Calculated properties

[r2SCAN+D3(BJ)] P8Se3S (space group P1, No. 1): mean interatomic distance between sulfur and its 2 nearest neighbouring atoms = 2.155 angstrom